- tetragonal Cd2SeTe [P-4m2]: PBEsol+D3(BJ) volume of the unit cell 119.4 Å³, number of formula units Z 1
- monoclinic Cu7Al3 [C2/m]: r2SCAN volume of the unit cell 245.0 Å³, number of atoms in the cell 20
- orthorhombic HfTiN2 [Pmmn]: PBEsol volume of the unit cell (8 atoms) 83.45 Å³
- tetragonal MgY2ScN [P4/mmm]: PET-OMAD-S (machine-learned potential) volume of the unit cell (5 atoms) 103.5 Å³
- rhombohedral caesium hexafluorobismuthate (CsBiF6) [R-3m]: PBE volume of the unit cell (hexagonal axes) 522.0 Å³, number of atoms in the cell 24, volume per atom 21.75 Å³
- orthorhombic Mo3Ga [Cmmm]: PET-OMat-S (machine-learned potential) volume of the unit cell 125.5 Å³, number of atoms in the cell 8
- cubic HfZrCr4 [F-43m]: AM05 volume of the unit cell 345.8 Å³, number of formula units Z 4
- monoclinic SmBiAl2Mo2O12 [Pc]: r2SCAN+U volume of the unit cell 412.2 Å³, number of formula units Z 2, volume per atom 11.45 Å³